Simulation summary

Crystal  Symmetry  Theory  Remark  Result
trigonal Al2YSi2  P-3m1  DFT (LDA)  -  conventional cell volume (5 atoms) 95.18 Å³; volume per atom 19.04 Å³
tetragonal Pb2SeTe  P4/nmm  DFT-r2SCAN  -  unit cell volume (8 atoms) 258.1 Å³
cubic Al2CaO4  Fd-3m  DFT-r2SCAN  -  unit cell volume 602.6 Å³; number of atoms in the cell 56
rhombohedral Rb2MgC2O6  R-3m  DFT-r2SCAN  -  unit cell volume (hexagonal axes, 33 atoms) 432.6 Å³; volume per atom 13.11 Å³
monoclinic LiAsSe2  Cc  DFT-PBEsol  -  unit cell volume (Z = 4) 331.0 Å³
cubic Laves phase Fe2Zr  -  DFT-PBE  -  volume of the conventional unit cell (Z = 8) 346.8 Å³; volume per atom 14.45 Å³
cubic BiInAg  F-43m  DFT-PBEsol  -  cell volume 312.9 Å³; number of formula units Z 4
tetragonal MgAg2SiO4  I-42m  r2SCAN+rVV10  -  unit-cell volume 203.6 Å³; number of atoms in the cell 16; volume per atom 12.72 Å³
PbTaNb2O6  Amm2  DFT (LDA)  -  volume of the conventional unit cell 247.7 Å³; number of formula units Z 2
monoclinic Rh8RuOs  P2/m  DFT-r2SCAN  -  volume of the conventional unit cell (Z = 1) 137.3 Å³
tetragonal InAu2Tm2  P4_2/mnm  DFT-PBEsol  -  unit cell volume 435.6 Å³; number of atoms in the cell 20; volume per atom 21.78 Å³
In4Al2P3Sb2As  R3  DFT-r2SCAN  -  cell volume (hexagonal axes) 974.4 Å³; number of formula units Z 3
monoclinic Zr2Ag4Se3S3  Cm  vdW-DF2  -  cell volume V 644.7 Å³; number of atoms in the cell 24
orthorhombic NiZr3O  Cmcm  DFT-HSE06  -  conventional cell volume 318.1 Å³; number of atoms in the cell 20; volume per atom 15.91 Å³
TlPb2O2Br  P4mm  HSE06+D3  -  unit cell volume (6 atoms) 138.4 Å³; volume per atom 23.07 Å³
trigonal Pb3Te2Se  P-3m1  r2SCAN+rVV10  -  conventional cell volume (6 atoms) 193.9 Å³; volume per atom 32.32 Å³
monoclinic Ni6ScC2TeS  Pm  DFT (LDA)  -  unit-cell volume 139.3 Å³; number of formula units Z 1; volume per atom 12.67 Å³
triclinic Nb4Ag3CuO12  P1  DFT-r2SCAN  -  unit cell volume (Z = 1) 238.6 Å³
tetragonal MnLa3N5  I4/mcm  r2SCAN+rVV10  -  volume of the unit cell (Z = 4) 523.1 Å³
monoclinic C9H13N3O5  P2_1  r2SCAN+rVV10  -  unit cell volume 486.0 Å³; number of atoms in the cell 60; volume per atom 8.100 Å³
Pb2ZnSnSe2Te2  P-1  MACE-MPA-0 (machine-learned potential)  -  conventional cell volume (16 atoms) 471.9 Å³
trigonal LaCaNaBr6  P3  DFT-HSE06  -  cell volume 255.3 Å³; number of atoms in the cell 9
TiFe3Al2  P4/mmm  DFT-HSE06  doubtful  volume of the conventional unit cell (6 atoms) 74.00 Å³
tetragonal Mn2YSi2C  P4/mmm  DFT-r2SCAN  -  volume of the conventional unit cell (Z = 1) 82.56 Å³